Calculated properties

LDA run on β-NbRu finished: unit cell volume (2 atoms) = 30.19 Å³